compound, space group, theory, density ρ [g/cm³], cohesive energy [eV per atom]
LiSi2N3, Cmc21, PBE, 2.94, 5.55